Computed values

LaPdAl4Ge2 (R-3m) by DFT-r2SCAN → modulus of rigidity 50.9 GPa, E 128 GPa, Poisson's ratio σ 0.26, D_calc 5.06 g/cm^3, bulk modulus under hydrostatic loading 88.3 GPa, elastic anisotropy index Aᵁ 0.37
FeRh5Cu2 (I4/mmm) by DFT-r2SCAN → modulus of rigidity 96.5 GPa, E 253 GPa, Poisson's ratio σ 0.31, D_calc 11.1 g/cm^3, bulk modulus under hydrostatic loading 224 GPa, elastic anisotropy index Aᵁ 0.92
MoBe12 (I4/mmm) by DFT-r2SCAN → modulus of rigidity 164 GPa, E 357 GPa, Poisson's ratio σ 0.09, D_calc 3.11 g/cm^3, bulk modulus under hydrostatic loading 144 GPa, elastic anisotropy index Aᵁ 0.09; vs experimental value: density = 3.03 g/cm³ (theoretical density); MoBe12 (phase not stated): Young's modulus = 82.7 GPa (1644 K)
Ta2AsTe2 (R-3m) by DFT-PBEsol → modulus of rigidity 16 GPa, E 43 GPa
ScS (P63/mmc) by DFT-r2SCAN → modulus of rigidity 65 GPa, E 163 GPa
ordered Ba0.2Ca0.8Au (P4/mmm) by DFT-r2SCAN → modulus of rigidity 20.1 GPa, E 53.2 GPa, Poisson's ratio σ 0.33, D_calc 8.55 g/cm^3, bulk modulus under hydrostatic loading 51.0 GPa, elastic anisotropy index Aᵁ 0.05
CaCl2F8 (C2/c) by DFT-r2SCAN → modulus of rigidity 9 GPa, E 24 GPa
BaCa2Al (P4mm) by DFT-r2SCAN → modulus of rigidity 11.6 GPa, E 29.1 GPa, Poisson's ratio σ 0.26, D_calc 2.60 g/cm^3, bulk modulus under hydrostatic loading 19.8 GPa, elastic anisotropy index Aᵁ 1.8
CaCu4Zn (F-43m) by DFT-r2SCAN → modulus of rigidity 27.7 GPa, E 75.9 GPa, Poisson's ratio σ 0.37, D_calc 6.81 g/cm^3, bulk modulus under hydrostatic loading 96.5 GPa, elastic anisotropy index Aᵁ 0.10
Hf3Zn3O (Fd-3m) by r²SCAN+rVV10 → modulus of rigidity 91 GPa, E 226 GPa
Bi4As3 (R-3m) by r²SCAN+rVV10 → modulus of rigidity 15.1 GPa, E 41.1 GPa, Poisson's ratio σ 0.36, D_calc 9.10 g/cm^3, bulk modulus under hydrostatic loading 44.7 GPa, elastic anisotropy index Aᵁ 8.5
CrCoAs2 (Pmn21) by DFT-r2SCAN → modulus of rigidity 62.5 GPa, E 154 GPa, Poisson's ratio σ 0.23, D_calc 7.16 g/cm^3, bulk modulus under hydrostatic loading 93.6 GPa, elastic anisotropy index Aᵁ 0.81
KBa3Hf2Nb2O12 (R-3m) by r²SCAN+rVV10 → modulus of rigidity 111 GPa, E 277 GPa
FeCoSi2 (P21) by DFT-r2SCAN → modulus of rigidity 145 GPa, E 361 GPa
TaAu2 (I4/mmm) by DFT-r2SCAN → modulus of rigidity 51 GPa, E 141 GPa
Pd3Au2Sb2 (C2/m) by DFT-r2SCAN → modulus of rigidity 12.5 GPa, E 36.3 GPa, Poisson's ratio σ 0.45, D_calc 12.5 g/cm^3, bulk modulus under hydrostatic loading 118 GPa, elastic anisotropy index Aᵁ 19